First-principles data

We ran r2SCAN meta-GGA on the Mössbauer signal from 99Ru nuclei in RhRu2Y5 [I4/mcm, No. 140] and found that its isomer shift at Ru nuclei with respect to a metallic Ru absorber is 0.21 mm/s, its Ru quadrupole coupling constant is 0.06 mm/s, its EFG Vzz (Ru) is 0.78 ×10²¹ V/m² and its asymmetry parameter of the electric field gradient at Ru is 0.01.